r2SCAN+rVV10 gives TiSi₂(111) [Fddd]/hexagonal NbN(101̄1) a work of separation (WoS) of 3.08 J/m², a shortest distance across the interface of 1.90 Å and a work function difference (TiSi₂ minus NbN) of 0.94 eV.
r2SCAN gives Ti₃Fe₇O₁₅ [#148] an enthalpy of formation of -2.20 eV per atom.
r2SCAN+rVV10 predicts that Ag₂Cl₆F [#15] has an Ag 4d projected DOS at the Fermi level (states/eV per Ag atom) of 0.63, a Cl 3p projected DOS at the Fermi level (states/eV per Cl atom) of 0.51 and a F 2p projected DOS at the Fermi level (states/eV per F atom) of 0.086.
r2SCAN predicts that La2O2(CO3) [Cmcm] has a cell volume per atom of 14.4 A^3/atom.
r2SCAN gives VSiAs [#129] a computed band-gap energy of 0.00 eV.
r2SCAN+rVV10 gives MoTeSe [P-3m1] a crystallographic density Dx of 7.25 g cm⁻³, a ΔE vs. competing phases of 29 meV per atom and a cohesion energy of 4.24 eV per atom.
PBEsol gives Ga-site Al (Al_Ga) (site 5 of 6) in Ga₆InP₂As₅ [#44] (1 out of 12) a substitution energy of -0.28 eV.
HISS predicts that BaNaP₃O₉ [#19] (r2SCAN-optimized structure) has a computed band-gap energy of 8.54 eV.
r2SCAN+U shifted to the HSE06 gap gives Cs2MnO4 [Pnma] a refractive index in the long-wavelength limit of 1.85, an ε_inf of 3.41, a refractive index n (λ = 589 nm) of 1.98, an optical birefringence (λ → ∞) of 0.034, a birefringence at 589 nm of 0.104 and an absorption threshold for vertical transitions at α = 1 μm⁻¹ of 2.09 eV.
r2SCAN predicts that SnPd₂Lu [#225] has a square root of the per-axis mean-square displacement (MSD) of Lu at 298 K of 0.095 Å, a square root of the per-axis mean-square displacement (MSD) of Pd at 298 K of 0.133 Å and a square root of the per-axis mean-square displacement (MSD) of Sn at 298 K of 0.090 Å.
r2SCAN+D3(BJ) gives indium tribromide (InBr₃) [#12] an enthalpy of formation of -1.23 eV per atom. Experimentally, it has a formation enthalpy of -1.111 eV/atom (298.15 K).
r2SCAN shifted to the HSE06 gap predicts that TaBaAsO₆ [#149] has a refractive index in the long-wavelength limit of 1.88, an ε_inf of 3.54, a refractive index n (λ = 589 nm) of 1.91, an optical birefringence (λ → ∞) of 0.080, a birefringence at 589 nm of 0.089 and an Abbe number Vd of 38.
r2SCAN+rVV10 gives RbK2Bi [Fm-3m] a ΔE(VB1–VB2) of 0.00 eV.
r2SCAN gives Zr3GaN [Pm-3m] a crystallographic density Dx of 6.80 g cm⁻³, a ΔE vs. competing phases of 221 meV per atom, a cohesion energy of 5.91 eV per atom and a DOS at the Fermi level of 0.79 per eV per atom.
r2SCAN+rVV10 predicts that magnesium hexafluoroarsenate (Mg(AsF₆)₂) [#2] has a root-mean-square displacement of fluorine atoms along a at 298 K of 0.130 Å, a square root of the b-axis mean-square displacement of F at 298 K of 0.122 Å and a F c-axis RMS displacement at 298 K of 0.134 Å.
r2SCAN gives Lu₂BaO₄ [#62] a square root of the per-axis mean-square displacement (MSD) of Ba at 298 K of 0.076 Å, a square root of the per-axis mean-square displacement (MSD) of Lu at 298 K of 0.064 Å and a square root of the per-axis mean-square displacement (MSD) of O at 298 K of 0.078 Å.
HSE06 gives S-site F (F_S) in ordered W₀.₅Mo₀.₅S₂ [#35] (reduced coordinates (0, 0.12, 0.33), position 4e) a (+/0) donor level above the valence band of 0.65 eV and a (+/0) donor level below the conduction band of 0.89 eV.
r2SCAN+rVV10 gives NpTl₂S₂Cl₂ [#12] an energy above the ground-state hull of 68 meV per atom, a cohesion energy of 4.05 eV per atom, a crystallographic density Dx of 6.28 g cm⁻³ and a formation energy with SOC of -1.368 eV per atom.
r2SCAN predicts that LaMg2Cu9 [P63/mmc] has a cell volume per atom of 14.7 A^3/atom.
dielectric-dependent PBE0 gives the InGaAs₂–amorphous AlN interface (remark: a learned potential made the glass; this method failed its lab check) a computed insulator band gap of 3.638 eV.
r2SCAN gives Pd₃La₃Ge [#44] a SC gap of 0.072 meV, a London length λL of 87 nm, a SC coherence length (ξ) of 750 nm, a phonon-enhanced Sommerfeld coefficient of 12 mJ/(K² mol of formula units), a total DOS at the Fermi level (both spins) of 0.50 per eV per atom and an ωp of 2.8 eV.
r2SCAN with HSE06 band edges predicts that S-site F (F_S) in VCu₂RbS₄ [#40] (Wyckoff site 4b, x = 0.25, y = 0.3, z = 0.51) (remark: further charges may be stable) has a no-phonon line energy for electron trapping by the defect in charge state +1 of 1.18 eV, a lattice reorganization energy λ (e⁻ capture, initial q = +1) of 0.27 eV, an average phonon energy for electron capture in charge state +1 of 42 meV, a lower limit of the Huang-Rhys parameter for electron capture at q = +1 of 6.4, a classical barrier for electron capture by multiphonon emission at a center of charge +1 of 0.75 eV and an emission peak energy for radiative electron capture in charge state +1 of 0.90 eV.
r2SCAN predicts that AuAgZr [#187] has a perceptual lightness L* of 83, a CIELAB a* of -1, a CIELAB yellow-blue coordinate b* of 1 and a C*ab of 1.
HSE06 predicts that K₂TeBr₄I₂ [#87] has a cell volume per atom of 39.0 A^3/atom.
PET-OMat-S (machine-learned potential) gives YRu2GeSi [I4mm] (+3% biaxial strain in the (001) plane) a cell volume per atom of 17.9 A^3/atom.
r2SCAN predicts that PbNa₂F₄ [#227] has an electron band mass of 1.60 m_0.
r2SCAN predicts that Sc4Ag3Ga [R-3m] has a ρλ figure of merit along the worst transport axis of 12.6 ×10⁻¹⁶ Ω m².
r2SCAN+rVV10 gives Fe₂NbTi₃ [#123] an enthalpy of formation of -0.13 eV per atom.
r2SCAN predicts that La6Ag3Au [P21/m] has an electron occupation of the 5d subshell per lanthanum atom of 2.3, an occupied La 5d band center relative to the Fermi level of -1.43 eV, an electron occupation of the 4f subshell per lanthanum atom of 0.1, an occupied La 4f band center relative to the Fermi level of -1.46 eV, an electron occupation of the 4d subshell per silver atom of 9.7 and an occupied Ag 4d band center relative to the Fermi level of -5.22 eV.
rev-vdW-DF2 predicts that Ru-site Ag (Ag_Ru) in RuVTa₆ [#139] (1 out of 4) (remark: doubtful: it includes the strain energy of another functional's geometry) has a substitution energy of 2.32 eV.
r2SCAN shifted to the HSE06 gap gives CdAgF₆ [#2] a n(589 nm) nearly ⊥ bc of 2.15, an index of refraction at 26° to the b-axis for a wavelength of 589 nm of 2.40 and a refractive index at 51° from [001] at a wavelength of 589 nm of 2.46.
r2SCAN gives In₂Pt₂RhY₃Ge [#38] an interband ε2 at 0.5 eV of 54, an interband ε2 at 0.75 eV of 32, an interband ε2 at 1 eV of 20, an interband ε2 at 1.25 eV of 19, an interband ε2 at 1.5 eV of 13 and an interband ε2 at 2 eV of 17.